At the r²SCAN level, ZrZn4 (space group Imma, no. 74) shows an energy above hull of 36 meV/atom, a cohesive energy of 2.56 eV/atom, a states at Fermi level of 0.40 per eV per atom, an unenhanced Sommerfeld coefficient of 4.70 mJ/(mol K²) and a density of 7.37 g/cm³.

According to r²SCAN, Mg2CoIn (space group Cmcm) has an energy above hull of 153 meV/atom, a cohesive energy of 2.58 eV/atom, a states at Fermi level of 0.43 per eV per atom, an unenhanced Sommerfeld coefficient of 4.08 mJ/(mol K²) and a density of 4.81 g/cm³.

At the r²SCAN level, Y2AgGa2 (space group C2/m) shows an energy above hull of 25 meV/atom, a cohesive energy of 3.98 eV/atom, a states at Fermi level of 0.45 per eV per atom, an unenhanced Sommerfeld coefficient of 5.30 mJ/(mol K²) and a density of 6.37 g/cm³.

At the r²SCAN level, BaCo4Ge6 (space group I-42m, no. 121) shows an energy above hull of 155 meV/atom, a cohesive energy of 4.11 eV/atom, a states at Fermi level of 0.40 per eV per atom, an unenhanced Sommerfeld coefficient of 10.4 mJ/(mol K²) and a density of 7.60 g/cm³.

At the r²SCAN level, Sc3PdGe3 (space group C2/m, no. 12) shows an energy above hull of 11 meV/atom, a cohesive energy of 4.89 eV/atom, a states at Fermi level of 0.41 per eV per atom, an unenhanced Sommerfeld coefficient of 6.72 mJ/(mol K²) and a density of 5.91 g/cm³.

At the r²SCAN level, La4CoAg (space group C2/c) shows an energy above hull of 54 meV/atom, a cohesive energy of 3.96 eV/atom, a states at Fermi level of 0.91 per eV per atom, an unenhanced Sommerfeld coefficient of 12.84 mJ/(mol K²) and a density of 6.73 g/cm³.

According to r²SCAN, ZrNiAl-type TbPdAl has an energy above hull of 11 meV/atom, a states at Fermi level of 0.63 per eV per atom, an unenhanced Sommerfeld coefficient of 4.47 mJ/(mol K²) and a density of 8.16 g/cm³.

According to r²SCAN, Mn4ZnGaN2 (space group P-6m2, no. 187) has an energy above hull of 31 meV/atom, a cohesive energy of 3.75 eV/atom, a states at Fermi level of 0.46 per eV per atom, an unenhanced Sommerfeld coefficient of 8.64 mJ/(mol K²) and a density of 6.69 g/cm³.